Q: What does SevenNet-l3i5 (machine-learned potential) give for Sc2TiO (P63/mmc) (+1% biaxial strain in the (0001) plane)?
A: The energy relative to the unstrained cell is 1.662 meV/atom and the mean in-plane stress, positive in tension is 1.576 GPa.

Q: What does rigid-ion Morse (force field) give for BaAl2O4 (C2) (-2.4% uniaxial strain along [001]) (remark: doubtful)?
A: The energy relative to the unstrained cell is 0.147 meV/atom and the uniaxial stress, positive in tension is -0.605 GPa.